{"compound": "ZrRuIrAl", "space_group": "F-43m", "system": "neutral vacant aluminum site (VAl), 32-atom simulation cell", "method": "HSE06 hybrid DFT", "computed largest E_g near the Fermi energy [eV]": 0.339, "computed E_LUMO − E_HOMO [eV]": 0.000}
{"compound": "Ba2BiSbO6", "space_group": "C2/m", "system": "hydrogen interstitial (H_i)", "method": "r²SCAN with HSE06 band edges", "trap level E_t − E_v (+/-) [eV]": 2.38, "trap depth E_c − E_t (+/-) [eV]": 0.43}
{"compound": "F-43m GaSb(110) on Cmcm BaPdS2(110), fit 2", "method": "r²SCAN+rVV10", "work of separation [J m⁻²]": 0.433, "shortest interfacial contact distance [Å]": 2.49, "interfacial dipole energy [eV]": 1.39}
{"compound": "Sc2(CN2)3", "space_group": "R-3c", "system": "(11-20) slab, CN4-terminated, with 2 C beneath, from the bulk band edges", "method": "r2SCAN meta-GGA", "surface IP [eV]": 7.24}
{"compound": "PbGeTeO6", "space_group": "P-6c2", "method": "MACE-MPA-0 (machine-learned potential)", "incompressibility [GPa]": 93}
{"compound": "Cs3KCu2As2", "space_group": "Pm", "method": "r²SCAN+rVV10", "average Bader volume per Cs atom [Å3]": 36.8, "average Bader volume per K atom [Å3]": 23.4, "average Bader volume per Cu atom [Å3]": 22.2, "average Bader volume per As atom [Å3]": 39.7}
{"compound": "CoNi2Cu2", "space_group": "P4/nmm", "method": "PBEsol+DMFT at 600 K with a fixed double counting", "relative DMFT spectral weight of the magnetic ions at the poorer gap edge (taken as 0 for no gap or a gap set by a wide band) [%]": 0.00}
{"compound": "TaRuP", "space_group": "Pnma", "method": "r2SCAN meta-GGA", "unscreened Drude plasma frequency ħω_p [eV]": 2.07, "minimum principal-axis bare plasma energy ħω_p,min [eV]": 1.62, "solar absorptivity of the opaque material [%]": 44, "visible light transmission (VLT) through a 10 nm film [%]": 15, "average imaginary part of the interband relative permittivity (800–2500 nm)": 29}
{"compound": "C26H32N2", "space_group": "P-1", "method": "HSE06 hybrid DFT", "computed direct band gap [eV]": 2.69, "computed electronic band gap E_g with SOC included [eV]": 2.54}
{"compound": "Hf4Ni2S", "space_group": "C2/m", "method": "r2SCAN meta-GGA", "L* (CIELAB colour)": 76, "a*": 3, "colour coordinate b*": 5, "C* value in CIELAB color space": 5}
{"compound": "Ti3Fe5P4", "space_group": "Pm", "method": "r2SCAN meta-GGA", "per-atom electron population of the occupied Ti(3d) states": 3.1, "occupied Ti 3d band centre relative to E_F [eV]": -2.54, "per-atom electron population of the occupied Fe(3d) states": 6.9, "occupied Fe 3d band centre relative to E_F [eV]": -2.58, "per-atom electron population of the occupied P(3p) states": 3.8, "occupied P 3p band centre relative to E_F [eV]": -5.31}
{"compound": "Ca4Al6O12Te", "space_group": "I-43m", "method": "r2SCAN meta-GGA", "ΔE_f [eV per atom]": -3.22}
{"compound": "Ge2SiC", "space_group": "Pm", "system": "neutral vacant silicon site (VSi) (next to 2 Ge and 2 Si), 24-atom simulation cell", "method": "HSE06 hybrid DFT", "remark": "doubtful: the average over energy may be far from the value at the Fermi level itself, and can even change the other way", "near-Fermi-level density of states (DOS, window half-width ≈ 0.4 eV) [states/eV per atom]": 0.095}
{"compound": "C16H18CuN4O12", "space_group": "P-1", "method": "r²SCAN+rVV10", "elastic modulus c45 [GPa]": -6.2, "elastic modulus c46 [GPa]": -0.3, "elastic modulus c56 [GPa]": -1.2}
{"compound": "InSbSeTe2", "space_group": "C2/m", "system": "+3% uniaxial strain along [010]", "method": "r²SCAN+D3(BJ)", "remark": "doubtful: the gap is so narrow that the bands may be crossed or inverted", "computed band gap E_g [eV]": 0.14}
{"compound": "Ga4BP4Sb", "space_group": "R3m", "system": "(11-20) slab, slab thickness = 7.6 Å", "method": "r²SCAN+D4", "surface energy [J m⁻²]": 0.63}